DFT results

formula  symmetry  functional  remark  result
YSc(AsO4)2  I-4m2  DFT-r2SCAN  signs depend on the cell's orientation  linear EO (Pockels) coefficient r13 1.75 pm/V; linear EO (Pockels) coefficient r51 1.55 pm/V
monoclinic Bi1 P2 S6 Tl1  #4  DFT-r2SCAN  signs depend on the cell's orientation  linear EO (Pockels) coefficient r22 23.1 pm/V; linear EO (Pockels) coefficient r61 8.31 pm/V; linear EO (Pockels) coefficient r12 7.97 pm/V; linear EO (Pockels) coefficient r52 -4.92 pm/V; linear EO (Pockels) coefficient r41 -2.81 pm/V; linear EO (Pockels) coefficient r63 -1.50 pm/V
wurtzite-stannite Cu2ZnSiS4  -  DFT-r2SCAN  signs depend on the cell's orientation  linear EO (Pockels) coefficient r33 -1.47 pm/V; linear EO (Pockels) coefficient r23 0.52 pm/V; linear EO (Pockels) coefficient r51 0.36 pm/V; linear EO (Pockels) coefficient r42 0.32 pm/V; linear EO (Pockels) coefficient r13 -0.13 pm/V
monoclinic Cu2 S3 Si1 Te1 Zn1  #8  DFT-r2SCAN  signs depend on the cell's orientation  linear EO (Pockels) coefficient r51 -2.02 pm/V; linear EO (Pockels) coefficient r13 -1.60 pm/V; linear EO (Pockels) coefficient r53 -1.02 pm/V; linear EO (Pockels) coefficient r33 -1.00 pm/V; linear EO (Pockels) coefficient r31 -0.91 pm/V; linear EO (Pockels) coefficient r11 -0.58 pm/V
calciotantite (CaTa4O11)  -  DFT-r2SCAN  signs depend on the cell's orientation  linear EO (Pockels) coefficient r41 -0.66 pm/V
Bi3AsS6  Cmc21  r2SCAN and r2SCAN+rVV10  signs depend on the cell's orientation  linear EO (Pockels) coefficient r33 21.4 pm/V; linear EO (Pockels) coefficient r13 -7.44 pm/V; linear EO (Pockels) coefficient r42 -3.50 pm/V; linear EO (Pockels) coefficient r51 -2.84 pm/V; linear EO (Pockels) coefficient r23 -0.16 pm/V
cubic Al6 Cd4 Mo1 O16  #217  DFT-r2SCAN  signs depend on the cell's orientation  linear EO (Pockels) coefficient r41 -0.08 pm/V
triclinic S1 Te1  #1  r2SCAN and r2SCAN+rVV10  signs depend on the cell's orientation  linear EO (Pockels) coefficient r32 1.60 pm/V; linear EO (Pockels) coefficient r12 1.55 pm/V; linear EO (Pockels) coefficient r51 0.49 pm/V; linear EO (Pockels) coefficient r33 0.44 pm/V; linear EO (Pockels) coefficient r42 -0.34 pm/V; linear EO (Pockels) coefficient r52 -0.09 pm/V
monoclinic La3 O12 Sc4 Y1  #6  DFT-r2SCAN  signs depend on the cell's orientation  linear EO (Pockels) coefficient r21 -0.10 pm/V; linear EO (Pockels) coefficient r31 -0.07 pm/V; linear EO (Pockels) coefficient r53 0.06 pm/V; linear EO (Pockels) coefficient r51 0.03 pm/V
orthorhombic Al1 Se6 Y3  #36  r2SCAN and r2SCAN+rVV10  signs depend on the cell's orientation  linear EO (Pockels) coefficient r33 2.39 pm/V; linear EO (Pockels) coefficient r23 -1.47 pm/V; linear EO (Pockels) coefficient r42 -1.08 pm/V; linear EO (Pockels) coefficient r51 -0.87 pm/V; linear EO (Pockels) coefficient r13 -0.82 pm/V